DFT results

Formula	Space group	Functional	Result
TaW3S8	P-6m2	GFN1-xTB (tight binding)	unit-cell volume (12 atoms) 203.9 Å³
Ca2LaCuF8	I4/mmm	r²SCAN	unit-cell volume (Z = 2) 335.0 Å³; volume per atom 13.96 Å³